filled skutterudite PrFe4P12 | MS2 (remark: 4f moments left out) | net magnetic moment μ 0.00 μ_B/atom
NiGeO3 in R-3, (0001) surface, 9.1 Å film | N12 | net magnetic moment μ 0.40 μ_B/atom
TiO(NO3)2 in Pnma | r²SCAN+rVV10 | net magnetic moment μ 0.00 μ_B/atom
PuB6 in P4/mmm | rVV10 | net magnetic moment μ 0.00 μ_B/atom
MnZrTaO6 in P42nm | r²SCAN+U | net magnetic moment μ 0.00 μ_B/atom
Tl2PbNpCl8 in P2/m | r²SCAN+U | net magnetic moment μ 0.25 μ_B/atom
BeCO3 in I41/acd | r²SCAN+rVV10 | net magnetic moment μ 0.00 μ_B/atom
Nb6Co7 mu phase | r2SCAN | net magnetic moment μ 0.80 μ_B/atom
Cd2SeS in I-42d | HSE06+D3 | net magnetic moment μ 0.00 μ_B/atom
NpS3 in P21/m | r²SCAN+rVV10 | net magnetic moment μ 0.75 μ_B/atom
Ba3SrAs2N in Immm | r²SCAN+rVV10 | net magnetic moment μ 0.00 μ_B/atom
La5Ge2Sb2 in Cmce | r²SCAN+rVV10 | net magnetic moment μ 0.08 μ_B/atom
MgMn3Pd4 in Fmmm | r2SCAN | net magnetic moment μ 0.00 μ_B/atom
Ag2Pb2NpO6 in C2/m | r²SCAN+U | net magnetic moment μ 0.09 μ_B/atom
Ba3SrPd in Pmn21 | r²SCAN+rVV10 | net magnetic moment μ 0.06 μ_B/atom
BaIrGe3 in I4mm | r2SCAN | net magnetic moment μ 0.00 μ_B/atom